Compound, Space group, Case, Theory, Result
Ag3As11, "Cm, monoclinic", ε_biax = +2% in the (001) plane, PBEsol, lowest zone-center optical phonon frequency (negative if imaginary) 37.82 1/cm
HfIr2Cu, P4/mmm, -, LDA, lowest zone-center optical phonon frequency (negative if imaginary) 118.5 1/cm
ScAgZn2, "F-43m, cubic", -, PBEsol, lowest zone-center optical phonon frequency (negative if imaginary) 120.5 1/cm; EPC constant λ 0.451; electron mean free path λ (300 K) 6.057 nm
Y3Rh2In, "P4/mmm, tetragonal", -, PBEsol, "lowest zone-center optical phonon frequency (negative if imaginary) 61.32 1/cm; ρab (phonon-limited, 300 K) 17.56 micro-ohm cm; c-axis ρe-ph at 300 K 34.85 micro-ohm cm; EPC constant λ 0.253; electron mean free path λ (300 K) 9.195 nm"